First-principles data

Formula, Space group, Method, "Size of the spin moment μS per neptunium atom with spin-orbit interaction, neglecting 4f moments [μ_B]"
Dy₂NpN₄, #55, r2SCAN, 0.96
K₃Pm₃NpS₈, #166, r2SCAN+rVV10, 2.81